Ba<sub>6</sub>Zn<sub>3</sub>InGe<sub>4</sub> (space group C2)
functional: GGA-PBEsol
unit cell volume: 854.7 Å³
number of formula units Z: 2
volume per atom: 30.52 Å³

LaCu<sub>3</sub>Sb<sub>2</sub> (space group C2/m)
functional: r2SCAN+rVV10
unit cell volume: 1459 Å³
number of formula units Z: 12

beta-uranic oxide (space group P2<sub>1</sub>)
functional: r2SCAN0
unit cell volume (Z = 10): 608.8 Å³

Sc<sub>2</sub>Ga<sub>3</sub>AlN<sub>6</sub> (space group Cmmm)
functional: HSE06 hybrid DFT
unit cell volume (24 atoms): 238.2 Å³